Computed values

At the DFT (r2SCAN) level, LaWO4Cl (Pnma) shows a conventional cell volume (Z = 4) of 448.0 Å³ and a volume per atom of 16.00 Å³.
According to DFT (r2SCAN), Tl8Al6Si6O24ClF (P23, No. 195) has a volume of the conventional unit cell (Z = 1) of 812.4 Å³.
At the EAM (force field) level, TaMo2 (Cmcm, No. 63) shows a unit cell volume (12 atoms) of 195.5 Å³.
At the SCAN level, V2PdCu (P4/mmm, No. 123) shows a volume of the conventional unit cell (Z = 1) of 51.78 Å³.
At the DFT (r2SCAN) level, SbNO (I212121, No. 24) shows a volume of the conventional unit cell of 240.2 Å³ and a number of atoms in the cell of 12.
According to rev-vdW-DF2, half-Heusler ZrNiGe (F-43m, No. 216) has a volume of the conventional unit cell of 201.4 Å³ and a number of formula units Z of 4.
According to MACE-MPA-0 (machine-learned potential), Ba2SbO6 (Fm-3m, No. 225) has a unit cell volume of 618.0 Å³, a number of formula units Z of 4 and a volume per atom of 17.17 Å³.
At the DFT (r2SCAN) level, ZrTiAl6 (P-6m2, No. 187) shows a unit cell volume of 131.4 Å³ and a number of formula units Z of 1.
At the DFT (r2SCAN) level, KHg2 (P-62c) shows a conventional cell volume of 563.9 Å³ and a number of atoms in the cell of 18.
According to hybrid DFT (HSE06), SrAgZnGa (Cm, No. 8) has a volume of the unit cell (8 atoms) of 196.0 Å³.
According to DFT (r2SCAN), RbTaTeO6 (P4122, No. 91) has a unit cell volume of 544.3 Å³ and a number of formula units Z of 4.
At the DFT (LDA) level, CrMoN2 (Pmm2, No. 25) shows a cell volume V (4 atoms) of 34.98 Å³.
According to DFT-PBE, TaCo2Al (P4/mmm, No. 123) has a volume of the conventional unit cell (Z = 1) of 51.56 Å³ and a volume per atom of 12.89 Å³.
According to r2SCAN0, LuYCl6 (Fm-3m) has a conventional cell volume (32 atoms) of 1130 Å³.
According to optB86b-vdW, Ag has a volume of the unit cell of 68.44 Å³ and a number of atoms in the cell of 4.
At the EAM (force field) level, ZrAuNi4 (F-43m, No. 216) shows a unit cell volume of 319.7 Å³ and a number of formula units Z of 4.
According to DFT (r2SCAN), Ba24NiSn7O40 (I-4) has a unit-cell volume (Z = 2) of 2714 Å³.
At the vdW-DF-cx level, ScCo3B2 (P6/mmm, No. 191) shows a conventional cell volume (6 atoms) of 60.03 Å³.
At the optB88-vdW level, SnSTe (P-3m1, No. 164) shows a unit cell volume of 170.5 Å³ and a number of formula units Z of 2.
At the r2SCAN+D3(BJ) level, Nb2WTe6 (C2/m, No. 12) shows a volume of the unit cell (18 atoms) of 478.4 Å³.
At the DFT (r2SCAN) level, CaLu2S4 (Pnma, No. 62) shows a cell volume V (Z = 4) of 631.7 Å³ and a volume per atom of 22.56 Å³.
At the DFT-PBEsol level, In3Ga2P4As (I-4m2) shows a unit cell volume of 473.6 Å³ and a number of atoms in the cell of 20.
According to DFT (r2SCAN), Li2IrF6 (P-31m) has a volume of the unit cell (Z = 1) of 93.33 Å³.
According to DFT (r2SCAN), HfNb2Al (P4/mmm, No. 123) has a unit cell volume of 73.40 Å³ and a number of atoms in the cell of 4.